Simulation summary

We ran r2SCAN on Ni3PdAl4 (P4/mmm) and found that its ħω_p (intraband, unscreened) is 7.18 eV, its minimum Drude plasma frequency over polarization directions is 7.06 eV, its ħω of the lowest plasmon is 18.07 eV, its LSPR quality factor −ε′/ε″ (λ = 633 nm) is 0.08, its solar energy absorption of an opaque layer is 36 % and its daylight transmission at 10 nm thickness is 49 %. We ran r2SCAN on YMg4Ga2 intermetallic (P4_2/mnm) and found that its ħω_p (intraband, unscreened) is 4.07 eV, its ħω of the lowest plasmon is 12.56 eV, its LSPR quality factor −ε′/ε″ (λ = 633 nm) is 0.33, its solar energy absorption of an opaque layer is 35 %, its daylight transmission at 10 nm thickness is 21 % and its bandwidth of hyperbolic dispersion is 0.00 eV. When the magnesium rhodium copper boride MgRh2CuB (P4/mmm) is calculated with r2SCAN, the ħω_p (intraband, unscreened) is 2.39 eV, the ħω of the lowest plasmon is 15.84 eV, the LSPR quality factor −ε′/ε″ (λ = 633 nm) is 0.03, the solar energy absorption of an opaque layer is 42 %, the daylight transmission at 10 nm thickness is 28 % and the bandwidth of hyperbolic dispersion is 0.00 eV. When LaMgAu4Zn2 intermetallic (R-3m) is calculated with r2SCAN, the ħω_p (intraband, unscreened) is 5.54 eV, the minimum Drude plasma frequency over polarization directions is 3.49 eV, the ħω of the lowest plasmon is 11.00 eV, the LSPR quality factor −ε′/ε″ (λ = 633 nm) is 0.76, the solar energy absorption of an opaque layer is 29 % and the daylight transmission at 10 nm thickness is 27 %. We ran r2SCAN on Ho4PdGa12 (Im-3m) and found that its ħω_p (intraband, unscreened) is 3.66 eV, its ħω of the lowest plasmon is 14.47 eV, its LSPR quality factor −ε′/ε″ (λ = 633 nm) is 0.18, its solar energy absorption of an opaque layer is 33 %, its daylight transmission at 10 nm thickness is 15 % and its ⟨ε_2^inter⟩ (800–2500 nm) is 61. We ran r2SCAN+rVV10 on the lanthanum yttrium oxide La2Y2O (P4/mmm) and found that its ħω_p (intraband, unscreened) is 3.88 eV, its minimum Drude plasma frequency over polarization directions is 3.80 eV, its ħω of the lowest plasmon is 9.30 eV, its LSPR quality factor −ε′/ε″ (λ = 633 nm) is 0.45, its solar energy absorption of an opaque layer is 36 % and its daylight transmission at 10 nm thickness is 28 %. When the titanium iridium selenide TiIrSe4 (C2/m) is calculated with r2SCAN+rVV10, the ħω_p (intraband, unscreened) is 2.20 eV, the minimum Drude plasma frequency over polarization directions is 1.42 eV, the ħω of the lowest plasmon is 21.10 eV, the solar energy absorption of an opaque layer is 59 %, the daylight transmission at 10 nm thickness is 38 % and the bandwidth of hyperbolic dispersion is 0.04 eV. When Mg5NiAg2 intermetallic (Pbam) is calculated with r2SCAN, the ħω_p (intraband, unscreened) is 6.32 eV, the minimum Drude plasma frequency over polarization directions is 6.11 eV, the ħω of the lowest plasmon is 9.86 eV, the LSPR quality factor −ε′/ε″ (λ = 633 nm) is 1.1, the solar energy absorption of an opaque layer is 23 % and the daylight transmission at 10 nm thickness is 24 %. When Sc4PdPt2Ag (R-3m) is calculated with r2SCAN, the ħω_p (intraband, unscreened) is 5.04 eV, the minimum Drude plasma frequency over polarization directions is 4.82 eV, the ħω of the lowest plasmon is 11.46 eV, the LSPR quality factor −ε′/ε″ (λ = 633 nm) is 0.59, the solar energy absorption of an opaque layer is 39 % and the daylight transmission at 10 nm thickness is 56 %. We ran r2SCAN on YNiZn11 intermetallic (C2/m) and found that its ħω_p (intraband, unscreened) is 5.14 eV, its minimum Drude plasma frequency over polarization directions is 4.73 eV, its ħω of the lowest plasmon is 12.60 eV, its LSPR quality factor −ε′/ε″ (λ = 633 nm) is 0.16, its solar energy absorption of an opaque layer is 33 % and its daylight transmission at 10 nm thickness is 20 %. We ran r2SCAN on the yttrium ruthenium antimonide Y5Ru2Sb (I4/mcm) and found that its ħω_p (intraband, unscreened) is 2.48 eV, its minimum Drude plasma frequency over polarization directions is 2.29 eV, its ħω of the lowest plasmon is 12.34 eV, its solar energy absorption of an opaque layer is 44 %, its daylight transmission at 10 nm thickness is 26 % and its bandwidth of hyperbolic dispersion is 0.00 eV. When Ti2Nb6Rh (C2/m) is calculated with r2SCAN, the ħω_p (intraband, unscreened) is 4.12 eV, the minimum Drude plasma frequency over polarization directions is 3.89 eV, the ħω of the lowest plasmon is 20.27 eV, the LSPR quality factor −ε′/ε″ (λ = 633 nm) is 0.30, the solar energy absorption of an opaque layer is 31 % and the daylight transmission at 10 nm thickness is 16 %. When CaCu3Sn2 intermetallic (C2/m) is calculated with r2SCAN, the ħω_p (intraband, unscreened) is 4.42 eV, the minimum Drude plasma frequency over polarization directions is 2.93 eV, the ħω of the lowest plasmon is 12.90 eV, the LSPR quality factor −ε′/ε″ (λ = 633 nm) is 0.21, the solar energy absorption of an opaque layer is 42 % and the daylight transmission at 10 nm thickness is 33 %. We ran r2SCAN on La2Ni2Rh intermetallic (Immm) and found that its ħω_p (intraband, unscreened) is 3.41 eV, its minimum Drude plasma frequency over polarization directions is 2.78 eV, its ħω of the lowest plasmon is 10.34 eV, its solar energy absorption of an opaque layer is 43 %, its daylight transmission at 10 nm thickness is 18 % and its bandwidth of hyperbolic dispersion is 0.00 eV. We ran r2SCAN on Ag5BrCl5 (C2/m) and found that its ħω_p (intraband, unscreened) is 1.95 eV, its minimum Drude plasma frequency over polarization directions is 0.28 eV, its ħω of the lowest plasmon is 1.61 eV, its extent of the optically clear region above the plasmon energy is 2.53 eV, its solar energy absorption of an opaque layer is 72 % and its daylight transmission at 10 nm thickness is 97 %. When HfIr7 intermetallic (Fm-3m) is calculated with r2SCAN, the ħω_p (intraband, unscreened) is 7.47 eV, the ħω of the lowest plasmon is 13.84 eV, the LSPR quality factor −ε′/ε″ (λ = 633 nm) is 0.43, the solar energy absorption of an opaque layer is 27 %, the daylight transmission at 10 nm thickness is 14 % and the ⟨ε_2^inter⟩ (800–2500 nm) is 57. We ran r2SCAN on SrAu4 intermetallic (I4/mmm) and found that its ħω_p (intraband, unscreened) is 5.17 eV, its minimum Drude plasma frequency over polarization directions is 5.08 eV, its LSPR quality factor −ε′/ε″ (λ = 633 nm) is 0.15, its solar energy absorption of an opaque layer is 38 %, its daylight transmission at 10 nm thickness is 29 % and its bandwidth of hyperbolic dispersion is 0.00 eV. When Ti3CO3 (P21/m) is calculated with r2SCAN, the ħω_p (intraband, unscreened) is 2.04 eV, the minimum Drude plasma frequency over polarization directions is 1.23 eV, the ħω of the lowest plasmon is 12.45 eV, the LSPR quality factor −ε′/ε″ (λ = 633 nm) is 0.20, the solar energy absorption of an opaque layer is 54 % and the daylight transmission at 10 nm thickness is 64 %. We ran r2SCAN on Ca3Zn4Ga2 (C2/m) and found that its ħω_p (intraband, unscreened) is 4.48 eV, its minimum Drude plasma frequency over polarization directions is 3.66 eV, its ħω of the lowest plasmon is 12.35 eV, its LSPR quality factor −ε′/ε″ (λ = 633 nm) is 0.90, its solar energy absorption of an opaque layer is 32 % and its daylight transmission at 10 nm thickness is 36 %. When YZr3Zn4 (R-3m) is calculated with r2SCAN, the ħω_p (intraband, unscreened) is 2.71 eV, the minimum Drude plasma frequency over polarization directions is 2.55 eV, the ħω of the lowest plasmon is 14.63 eV, the solar energy absorption of an opaque layer is 46 %, the daylight transmission at 10 nm thickness is 23 % and the bandwidth of hyperbolic dispersion is 0.00 eV. We ran r2SCAN on La2Mg3Zn2 intermetallic (C2/m) and found that its ħω_p (intraband, unscreened) is 3.01 eV, its minimum Drude plasma frequency over polarization directions is 2.76 eV, its ħω of the lowest plasmon is 11.19 eV, its LSPR quality factor −ε′/ε″ (λ = 633 nm) is 0.41, its solar energy absorption of an opaque layer is 35 % and its daylight transmission at 10 nm thickness is 22 %. We ran r2SCAN on Y3IrZn3 intermetallic (C2/m) and found that its ħω_p (intraband, unscreened) is 2.95 eV, its minimum Drude plasma frequency over polarization directions is 2.07 eV, its ħω of the lowest plasmon is 13.21 eV, its LSPR quality factor −ε′/ε″ (λ = 633 nm) is 0.30, its solar energy absorption of an opaque layer is 40 % and its daylight transmission at 10 nm thickness is 33 %. We ran r2SCAN on Ba5Ga2Al3Sn intermetallic (P-6m2) and found that its ħω_p (intraband, unscreened) is 2.12 eV, its minimum Drude plasma frequency over polarization directions is 1.61 eV, its ħω of the lowest plasmon is 9.91 eV, its solar energy absorption of an opaque layer is 50 %, its daylight transmission at 10 nm thickness is 27 % and its bandwidth of hyperbolic dispersion is 0.00 eV. We ran r2SCAN on Ruddlesden–Popper Sr3Ir2O7 (I4/mmm) and found that its ħω_p (intraband, unscreened) is 2.82 eV, its minimum Drude plasma frequency over polarization directions is 0.19 eV, its ħω of the lowest plasmon is 1.48 eV, its extent of the optically clear region above the plasmon energy is 0.79 eV, its solar energy absorption of an opaque layer is 70 % and its daylight transmission at 10 nm thickness is 87 %. When Ba3PdGa3 intermetallic (Cmcm) is calculated with r2SCAN, the ħω_p (intraband, unscreened) is 2.30 eV, the minimum Drude plasma frequency over polarization directions is 1.90 eV, the ħω of the lowest plasmon is 9.69 eV, the solar energy absorption of an opaque layer is 49 %, the daylight transmission at 10 nm thickness is 30 % and the bandwidth of hyperbolic dispersion is 0.00 eV. When La2NiPt4Ga3 intermetallic (P-4m2) is calculated with r2SCAN, the ħω_p (intraband, unscreened) is 3.38 eV, the minimum Drude plasma frequency over polarization directions is 2.56 eV, the ħω of the lowest plasmon is 13.51 eV, the LSPR quality factor −ε′/ε″ (λ = 633 nm) is 0.49, the solar energy absorption of an opaque layer is 40 % and the daylight transmission at 10 nm thickness is 33 %. When the gallium vanadium oxide GaV2O4 (I4_1/amd) is calculated with r2SCAN+U, the ħω_p (intraband, unscreened) is 1.75 eV, the minimum Drude plasma frequency over polarization directions is 0.07 eV, the ħω of the lowest plasmon is 1.02 eV, the extent of the optically clear region above the plasmon energy is 2.32 eV, the solar energy absorption of an opaque layer is 83 % and the daylight transmission at 10 nm thickness is 94 %. We ran r2SCAN on CaY3 intermetallic (P-6m2) and found that its ħω_p (intraband, unscreened) is 1.77 eV, its minimum Drude plasma frequency over polarization directions is 0.92 eV, its ħω of the lowest plasmon is 11.04 eV, its LSPR quality factor −ε′/ε″ (λ = 633 nm) is 0.16, its solar energy absorption of an opaque layer is 45 % and its daylight transmission at 10 nm thickness is 27 %. When MnFePd6 (P4/mmm) is calculated with r2SCAN, the ħω_p (intraband, unscreened) is 5.66 eV, the minimum Drude plasma frequency over polarization directions is 5.52 eV, the ħω of the lowest plasmon is 7.77 eV, the LSPR quality factor −ε′/ε″ (λ = 633 nm) is 0.36, the solar energy absorption of an opaque layer is 34 % and the daylight transmission at 10 nm thickness is 20 %. When Co3GaAl2 intermetallic (P4/mmm) is calculated with r2SCAN, the ħω_p (intraband, unscreened) is 3.94 eV, the solar energy absorption of an opaque layer is 48 %, the daylight transmission at 10 nm thickness is 28 % and the ⟨ε_2^inter⟩ (800–2500 nm) is 22. We ran r2SCAN on RhZn3 intermetallic (Pmmn) and found that its ħω_p (intraband, unscreened) is 5.61 eV, its minimum Drude plasma frequency over polarization directions is 4.62 eV, its ħω of the lowest plasmon is 14.42 eV, its LSPR quality factor −ε′/ε″ (λ = 633 nm) is 0.17, its solar energy absorption of an opaque layer is 38 % and its daylight transmission at 10 nm thickness is 27 %. We ran r2SCAN on Sc3Ag4Zn4 intermetallic (Immm) and found that its ħω_p (intraband, unscreened) is 4.05 eV, its minimum Drude plasma frequency over polarization directions is 2.68 eV, its ħω of the lowest plasmon is 11.47 eV, its LSPR quality factor −ε′/ε″ (λ = 633 nm) is 0.79, its solar energy absorption of an opaque layer is 35 % and its daylight transmission at 10 nm thickness is 38 %.